formula & space group & method & static dielectric constant \\
\hline
monoclinic SbBO₃ & Cc & r²SCAN and r²SCAN+rVV10 & 7.7 \\